Simulation summary

| compound | space group | theory | remark | mixing energy relative to PtAg3 and PtAu3 in the Pm-3m structure [meV/atom] |
|---|---|---|---|---|
| Pt2Ag3Au3 | Fmmm | PET-OMAD-S (machine-learned potential) | doubtful: the cell and its end members may not have kept one structure | -26.39 |